First-principles data

Formula & Space group & Case & Method & Remark & Result \\
\hline
ullmannite-type IrSbSe & P213 & I on Se's site, in the growth that favours it most & r2SCAN with HSE06 band edges & further charges may be stable & formation energy E$_{f}$ of the defect with charge +1 for a Fermi level at the top of the valence band 0.81 eV; formation energy E$_{f}$ of the defect with charge 0 for a Fermi level at the top of the valence band 2.67 eV \\
SrCaSi (strontium calcium silicide) & Pnma & point defect $\mathrm{Sr_{i}}$, growth conditions most conducive to defect formation & r2SCAN with HSE06 band edges & further charges may be stable & formation energy E$_{f}$ of the defect with charge 0 for a Fermi level at the top of the valence band 3.21 eV \\
Li8N2Se & I41md & Si on N's site, in the growth that favours it most & r2SCAN with HSE06 band edges & further charges may be stable & formation energy E$_{f}$ of the defect with charge +3 for a Fermi level at the top of the valence band 0.24 eV; formation energy E$_{f}$ of the defect with charge +2 for a Fermi level at the top of the valence band 2.41 eV; formation energy E$_{f}$ of the defect with charge +1 for a Fermi level at the top of the valence band 3.17 eV; formation energy E$_{f}$ of the defect with charge 0 for a Fermi level at the top of the valence band 4.57 eV; formation energy E$_{f}$ of the defect with charge -1 for a Fermi level at the top of the valence band 6.82 eV \\
CdIn$_{4}$As$_{4}$Se & R3m & point defect $\mathrm{V_{As}}$, Wyckoff 3a (0, 0, 0.05), at the chemical potential limit that most favors the defect & r2SCAN+rVV10 with HSE06 band edges & further charges may be stable & formation energy E$_{f}$ of the defect with charge +3 for a Fermi level at the top of the valence band 1.27 eV; formation energy E$_{f}$ of the defect with charge +2 for a Fermi level at the top of the valence band 1.55 eV; formation energy E$_{f}$ of the defect with charge +1 for a Fermi level at the top of the valence band 1.29 eV; formation energy E$_{f}$ of the defect with charge 0 for a Fermi level at the top of the valence band 1.72 eV; formation energy E$_{f}$ of the defect with charge -1 for a Fermi level at the top of the valence band 2.57 eV \\
ordered Hg$_{0.5}$Zn$_{0.5}$S & Cm & point defect $\mathrm{Hg_{i}}$, growth conditions most conducive to defect formation & r2SCAN with HSE06 band edges & further charges may be stable & formation energy E$_{f}$ of the defect with charge +2 for a Fermi level at the top of the valence band -0.46 eV; formation energy E$_{f}$ of the defect with charge +1 for a Fermi level at the top of the valence band 1.02 eV; formation energy E$_{f}$ of the defect with charge 0 for a Fermi level at the top of the valence band 2.54 eV \\
orthorhombic BiSbSe$_{3}$ & - & point defect $\mathrm{Se_{Bi}}$, growth conditions most conducive to defect formation & r2SCAN+rVV10 with HSE06 band edges & - & formation energy E$_{f}$ of the defect with charge +1 for a Fermi level at the top of the valence band 0.18 eV; formation energy E$_{f}$ of the defect with charge 0 for a Fermi level at the top of the valence band 1.00 eV; formation energy E$_{f}$ of the defect with charge -1 for a Fermi level at the top of the valence band 1.26 eV \\
Ta$_{2}$O$_{3}$(TeO$_{3}$)$_{2}$ & P2$_{1}$/c & vanadium at the tantalum position, 4e position (0.37, 0.0, 0.6), grown under conditions most conducive to this defect & r2SCAN with HSE06 band edges & - & formation energy E$_{f}$ of the defect with charge -1 for a Fermi level at the top of the valence band 3.56 eV; formation energy E$_{f}$ of the defect with charge -2 for a Fermi level at the top of the valence band 6.90 eV \\
Ba2SeS & R-3m & Eu on Ba's site, in the growth that favours it most & r2SCAN+rVV10 with HSE06 band edges & - & formation energy E$_{f}$ of the defect with charge +2 for a Fermi level at the top of the valence band -0.55 eV; formation energy E$_{f}$ of the defect with charge +1 for a Fermi level at the top of the valence band -0.89 eV; formation energy E$_{f}$ of the defect with charge 0 for a Fermi level at the top of the valence band 0.20 eV \\
Ag$_{2}$GaAlTe$_{4}$ (silver gallium aluminum telluride) & I$\bar{4}$ & point defect $\mathrm{Si_{Al}}$, growth conditions most conducive to defect formation & r2SCAN+rVV10 with HSE06 band edges & further charges may be stable & formation energy E$_{f}$ of the defect with charge +1 for a Fermi level at the top of the valence band -0.12 eV; formation energy E$_{f}$ of the defect with charge 0 for a Fermi level at the top of the valence band 1.17 eV; formation energy E$_{f}$ of the defect with charge -1 for a Fermi level at the top of the valence band 2.32 eV; formation energy E$_{f}$ of the defect with charge -2 for a Fermi level at the top of the valence band 4.46 eV \\
Si$_{2}$(CN$_{2}$)N$_{2}$ & Aea2 & point defect $\mathrm{N_{i}}$, Δμ from equilibrium with the host's decomposition products & r2SCAN with HSE06 band edges & - & formation energy E$_{f}$ of the defect with charge +1 for a Fermi level at the top of the valence band 2.75 eV; formation energy E$_{f}$ of the defect with charge 0 for a Fermi level at the top of the valence band 4.33 eV; formation energy E$_{f}$ of the defect with charge -1 for a Fermi level at the top of the valence band 6.64 eV; formation energy E$_{f}$ of the defect with charge -2 for a Fermi level at the top of the valence band 10.07 eV; formation energy E$_{f}$ of the defect with charge -3 for a Fermi level at the top of the valence band 14.77 eV \\
AgGaTeSe & Cc & point defect $\mathrm{Se_{Te}}$, growth conditions most conducive to defect formation & r2SCAN+rVV10 with HSE06 band edges & - & formation energy E$_{f}$ of the defect with charge 0 for a Fermi level at the top of the valence band 0.04 eV \\
CaCuN (calcium copper nitride) & P4$_{2}$/mmc & point defect $\mathrm{V_{Cu}}$, growth conditions most conducive to defect formation & r2SCAN with HSE06 band edges & - & formation energy E$_{f}$ of the defect with charge 0 for a Fermi level at the top of the valence band 2.09 eV; formation energy E$_{f}$ of the defect with charge -1 for a Fermi level at the top of the valence band 2.17 eV \\
HP2-silicon(IV) sulfide & - & point defect $\mathrm{B_{Si}}$, 4e position (0.06, 0.14, 0.34), grown under conditions most conducive to this defect & r2SCAN with HSE06 band edges & further charges may be stable & formation energy E$_{f}$ of the defect with charge 0 for a Fermi level at the top of the valence band 1.55 eV; formation energy E$_{f}$ of the defect with charge -1 for a Fermi level at the top of the valence band 2.70 eV \\
LaTa$_{3}$O$_{9}$ (lanthanum tantalum oxide) & P2$_{1}$/m & point defect $\mathrm{V_{O}}$, 2e position (0.08, 0.25, 0.99), grown under conditions most conducive to this defect & r2SCAN with HSE06 band edges & further charges may be stable; By its imaginary polar vibration the perfect crystal would distort at 0 K, and these numbers are for the undistorted form & formation energy E$_{f}$ of the defect with charge +2 for a Fermi level at the top of the valence band -7.23 eV; formation energy E$_{f}$ of the defect with charge +1 for a Fermi level at the top of the valence band -2.59 eV; formation energy E$_{f}$ of the defect with charge 0 for a Fermi level at the top of the valence band 2.06 eV \\
chalcopyrite zinc germanium diarsenide & - & vanadium at the zinc position, growth conditions most conducive to defect formation & r2SCAN with HSE06 band edges & - & formation energy E$_{f}$ of the defect with charge +1 for a Fermi level at the top of the valence band 0.76 eV; formation energy E$_{f}$ of the defect with charge 0 for a Fermi level at the top of the valence band 1.38 eV; formation energy E$_{f}$ of the defect with charge -1 for a Fermi level at the top of the valence band 2.65 eV; formation energy E$_{f}$ of the defect with charge -2 for a Fermi level at the top of the valence band 4.28 eV \\
CsNaTe (cesium sodium telluride) & P4/nmm & point defect $\mathrm{Tm_{Na}}$, growth conditions most conducive to defect formation & r2SCAN+rVV10 with HSE06 band edges & further charges may be stable & formation energy E$_{f}$ of the defect with charge +2 for a Fermi level at the top of the valence band -3.11 eV; formation energy E$_{f}$ of the defect with charge +1 for a Fermi level at the top of the valence band -1.19 eV \\